Calculated properties

Cs₂AgCuBr₄Cl₂ (space group I4/mmm) | r2SCAN+U+rVV10 | electric field gradient Vzz at Cu -6.89 ×10²¹ V/m² | (Vxx − Vyy)/Vzz at the Cu site 0.00 | size of the Cu NMR quadrupolar coupling CQ 36.7 MHz | highest nuclear quadrupole resonance frequency of copper 18.3 MHz | electric field gradient Vzz at Br 49.1 ×10²¹ V/m² | (Vxx − Vyy)/Vzz at the Br site 0.06
Ag₃Bi₃AlS₈ (space group R-3m) | r2SCAN | electric field gradient Vzz at Ag -1.03 ×10²¹ V/m² | (Vxx − Vyy)/Vzz at the Ag site 0.11 | electric field gradient Vzz at Bi 5.79 ×10²¹ V/m² | (Vxx − Vyy)/Vzz at the Bi site 0.57 | size of the Bi NMR quadrupolar coupling CQ 59.1 MHz | highest nuclear quadrupole resonance frequency of bismuth 9.59 MHz
Mg₄Ag₂In₅ (space group P2/m) | r2SCAN | electric field gradient Vzz at Ag 5.19 ×10²¹ V/m² | (Vxx − Vyy)/Vzz at the Ag site 0.58
L10 NiZn | r2SCAN | electric field gradient Vzz at Ni 0.12 ×10²¹ V/m² | (Vxx − Vyy)/Vzz at the Ni site 0.00 | size of the Ni NMR quadrupolar coupling CQ 0.473 MHz | highest nuclear quadrupole resonance frequency of nickel 0.236 MHz | electric field gradient Vzz at Zn 0.36 ×10²¹ V/m² | (Vxx − Vyy)/Vzz at the Zn site 0.00